According to r2SCAN+rVV10, the (101) surface of Ge5AsTe4 (I4/mmm) (ending in half a plane of Ge over Te, Ge, Te, Ge and Te) has a vacuum work function of 4.57 eV.
According to r2SCAN, CrNb$_{4}$S$_{8}$(10$\bar{1}$1) (P6$_{3}$/mmc, #194) (outermost layer a half-occupied layer of S, subsurface Cr, 2 S, 2 S and 4 Nb) has a vacuum work function of 5.38 eV.
According to r2SCAN, holmium nickel borocarbide(001) (I4/mmm, #139) (outermost layer HoC, subsurface B) has a vacuum work function of 3.04 eV.
According to r2SCAN, the (101) surface of Ru2Al3 (I4/mmm) (ending in half a plane of Al over Al and Ru) has a vacuum work function of 4.16 eV.